r²SCAN predicts that Na4WSe4S in P-1 has a total magnetic moment per formula unit of 0.00 μB.